Crystal	Theory	Remark	ΔE (vs. Pm-3n phase) [meV atom⁻¹]
hexagonal close-packed Ta	AM05	doubtful: it includes the strain energy of another functional's geometry	255.4